Simulation summary

Within r2SCAN with HSE06 band edges, Co_Ga in beta-Ga2O3 (space group C2/m, monoclinic) (site 4i at 0.34 0 0.19, in the growth that favours it most) is found to have a ΔHf (EF = E_VBM + Eg/2) of 0.41 eV.
tetragonal Sr3AgO4 (space group P4/mmm, tetragonal) was studied in r²SCAN, where its Néel transition temperature equals 253 K, its T_ord (mean field) equals 412 K, its paramagnetic Curie temperature θp equals 399 K and its magnon energy bandwidth equals 394 meV.
Within r²SCAN, Ti4CuC2S (space group P-6m2) is found to have an absorptive part of the interband relative permittivity at 3 eV of 14 and an absorptive part of the interband relative permittivity at 5 eV of 11.
Ba_Cs in cubic Cs2NaWF6 (space group Fm-3m, cubic) (1 in 6) was studied in r²SCAN (remark: doubtful: the average over energy may be far from the value at the Fermi level itself, and can even change the other way), where its DOS within ~0.4 eV of EF equals 0.746 states/eV per atom.
Bi2MgSnO6 (space group R3) was studied in r²SCAN, where its G-modulus equals 43.8 GPa, its E equals 114 GPa, its Poisson's ratio (μ) equals 0.30, its density ρ equals 8.17 g/cm^3, its bulk modulus −V(∂P/∂V) equals 89.2 GPa and its universal anisotropy factor AU equals 1.7.
cubic MnNi2Ga (space group Fm-3m, cubic) was studied in GGA-PBEsol, where its lowest optical phonon frequency at Γ (imaginary shown as negative) equals 171.5 cm-1.
tetragonal KRb3Pt2H4 (space group P-4m2, tetragonal) (-1.6% uniaxial strain along [100]) was studied in HSE06+BSE, where its Eb (lowest direct exciton) equals 1.326 eV.
The (310) surface of Sr4Bi3 (space group I-43d) (ending in half a plane of Sr over Bi and, on the other side, ending in half a plane of Sr over SrBi2) was studied in r2SCAN+rVV10, where its average surface energy of the two slab faces equals 0.66 J/m² and its average isotropic surface stress (positive = tensile) equals 0.3 N/m.
Within r²SCAN, Zn5SeS4 (space group I-4m2) (at 300 K) is found to have a third-order anharmonic force in classically sampled thermal configurations as a percent of the harmonic force of 20, a percentage share of four-phonon interactions in the scattering of heat-conducting phonons of 15 and a percentage contribution of tunneling to thermal conductivity of 1.
Within r²SCAN, monoclinic Hf2NiSn (space group P21/m, monoclinic) is found to have a formation energy per atom of -0.4 eV per atom.
Within HSE, cubic Cs2KMoBr6 (space group Fm-3m, cubic) (on the lattice of Cs2KMoCl6) is found to have a net magnetic moment μ of 0.3 μB/atom.
Within r²SCAN, cubic YNi4Sn12 (space group Im-3, cubic) is found to have a 5p-projected electron count per Sn site in the occupied bands of 2.6 and a centroid of the occupied Sn 5p PDOS (EF = 0) of -3.10 eV.
tetragonal ScTiNi4Al2 (space group P4/mmm, tetragonal) was studied in MACE-MPA-0 (machine-learned potential), where its modulus of rigidity (Hill average) equals 53.41 GPa, its Hill Young's modulus EH equals 142.1 GPa, its elastic modulus C11 equals 234.5 GPa, its elastic modulus C12 equals 70.73 GPa, its elastic modulus C13 equals 118.9 GPa and its elastic modulus C33 equals 171.1 GPa.
Within r2SCAN with HSE06 band edges, O_i in trigonal SrCa2O3 (space group P-3m1, trigonal) is found to have a luminescence band width at room temperature for capture of a hole by the defect with charge -2 of 0.64 eV.
Within r²SCAN, a (001)-oriented surface of orthorhombic Ni8InSn2 (space group Immm, orthorhombic) (16.4 Å film) is found to have a vacuum work function of 4.6 eV.
tetragonal Li2Ti2RhIrGa2 (space group P-4m2, tetragonal) was studied in r²SCAN, where its absorptive part of the interband relative permittivity at 3 eV equals 11 and its absorptive part of the interband relative permittivity at 5 eV equals 9.1.
Within HLE17, Ti3Pt3GeSi2 (space group Imm2) (remark: doubtful) is found to have a CBM effective mass of 0.53 mₑ.
monoclinic C4H9FeN2O2S (space group C2/m, monoclinic) was studied in HSE, where its calculated min. direct gap equals 3.44 eV.
The (001) surface of BaP8 (space group P-1) (ending in P over P and BaP) was studied in r²SCAN, where its calculated Eg(surface) equals 0.00 eV.
orthorhombic TlFeF3 (space group Cmmm, orthorhombic) was studied in r2SCAN+U, where its principal EFG component Vzz at the Tl site equals -2.37 ×10²¹ V/m², its Tl-site field-gradient asymmetry parameter equals 0.01, its principal EFG component Vzz at the Fe site equals 20.8 ×10²¹ V/m² and its Fe-site field-gradient asymmetry parameter equals 0.06.
trigonal CsRb3K2As2 (space group P3m1, trigonal) (-2% uniaxial strain along [0001]) was studied in SevenNet-0 (machine-learned potential) (remark: without LO-TO splitting), where its highest Γ-point phonon frequency equals 100 cm-1.
Within r²SCAN, a-Zr0.61Y0.39 (remark: a learned potential made the glass; some cells are partly ordered; not converged) is found to have a S(300 K) of 0.6 uV/K.
Within GGA-PBEsol, cubic BaSrZrTiO6 (space group F-43m, cubic) (+1.5% uniaxial strain along [001]) is found to have an energy difference ΔE with respect to the unstrained lattice of 2.471 meV/atom and a σ_uniaxial (tensile > 0) of 3.987 GPa.
Within r²SCAN, TeSnO4 (space group P213) (remark: without LO-TO splitting) is found to have a highest Γ-point phonon frequency of 787 cm-1.
Within r2SCAN+rVV10, monoclinic RhBi3Te (space group P21/m, monoclinic) is found to have a mean Bader effective charge QB of Rh of -0.66 e, a mean Bader effective charge QB of Bi of 0.39 e and a mean Bader effective charge QB of Te of -0.50 e.
rhombohedral Li3MnAmN3 (space group R-3, rhombohedral) was studied in r2SCAN shifted to the HSE06 gap, where its refractive index at 589 nm (E ⊥ c) equals 2.39 and its real part of the refractive index for E ∥ c at 589 nm equals 3.12.
Within a dielectric-dependent hybrid+SOC, BaTiO3/SrHf0.75Ti0.25O3 on KTaO3(001) is found to have an Ev(BaTiO3) - Ev(SrHf0.75Ti0.25O3) of 0.528 eV, a calculated bandgap of BaTiO3 of 3.20 eV and a calculated bandgap of SrHf0.75Ti0.25O3 of 4.92 eV.
Within r²SCAN, tetragonal LuCoGa5 (space group P4/mmm, tetragonal) is found to have a compression modulus of 101 GPa.
C2H12Br4HgN6 (space group C2/c) was studied in r2SCAN+SOC, where its valence-band spin splitting Δv equals 0.00 meV, its valence-band spin-splitting constant equals 0.00 eV Å, its SOC-induced conduction-band spin splitting equals 0.00 meV and its spin-splitting strength α in the conduction band equals 0.00 eV Å.
Within r²SCAN, RbOsF6 (space group R-3m) (remark: has imaginary modes; without LO-TO splitting) is found to have a highest Γ-point phonon frequency of 680 cm-1.
Within r2SCAN+rVV10, monoclinic K2MgPa2Se6 (space group C2/m, monoclinic) is found to have a mean atoms-in-molecules (AIM) basin volume for K of 22.3 Å^3, a mean atoms-in-molecules (AIM) basin volume for Mg of 6.5 Å^3, a mean atoms-in-molecules (AIM) basin volume for Pa of 21.3 Å^3 and a mean atoms-in-molecules (AIM) basin volume for Se of 39.8 Å^3.
Within SOGGA, tetragonal CdZrZn2 (space group P4/mmm, tetragonal) (on the lattice of MgZrZn2) (remark: without LO-TO splitting) is found to have a highest Γ-point phonon frequency of 204 cm-1.